First-principles data

| crystal | symmetry | functional | remark | formation energy [eV per atom] |
|---|---|---|---|---|
| Pd3AgAu3 | P63/m | r²SCAN | - | -0.08 |
| orthorhombic CsRbLiPO4 | #62 | r²SCAN | - | -2.45 |
| tetragonal Y3HfIr4 | #123 | r²SCAN | - | -0.91 |
| monoclinic Sr3Cr2HfO9 | #5 | r2SCAN+U | - | -2.99 |
| rhombohedral HoCuO2 | #166 | r²SCAN | - | -2.63 |
| orthorhombic C3H7NO2Te | #19 | r2SCAN+D3(BJ)-ATM | - | -0.40 |
| tetragonal Pb4Ti3GeO12 | #107 | r²SCAN | - | -2.29 |
| orthorhombic Ca2Cu3In | #69 | r²SCAN | - | -0.14 |
| GdOBr | P4/nmm | r2SCAN+rVV10 | - | -3.22 |
| monoclinic Ga4Al2P3As3 | #6 | PBEsol | - | -0.40 |
| Ca3TiOS4 | Cm | r²SCAN | - | -2.36 |
| tetragonal YTaN2O | #99 | RPA@r2SCAN | - | -1.94 |
| monoclinic Sc3MgN | #12 | r²SCAN | - | -0.83 |
| orthorhombic Zr6TiAl5 | #71 | r²SCAN | - | -0.40 |
| rhombohedral Mo2AlC | #166 | HSE06 | - | -0.10 |
| trigonal Mg2HgZn3S6 | #156 | SevenNet-l3i5 (machine-learned potential) | - | -0.88 |
| monoclinic InRhI6 | #5 | r2SCAN+rVV10 | - | -0.48 |
| cubic MnPt6Cu | #225 | r²SCAN | - | -0.31 |
| monoclinic HfZr4C4 | #12 | r²SCAN | - | -0.96 |
| rhombohedral Rb3Au3Sb2 | #166 | r2SCAN+rVV10 | - | -0.51 |
| monoclinic KUO3I | #11 | r²SCAN | - | -2.74 |
| tetragonal ordered RhIn0.2Al0.8 | #123 | LDA | doubtful: it includes the strain energy of another functional's geometry | -0.95 |
| beta-RuP4 | - | OFR2 | - | -0.49 |
| orthorhombic MnNb2O6 | #60 | revPBE | - | -2.29 |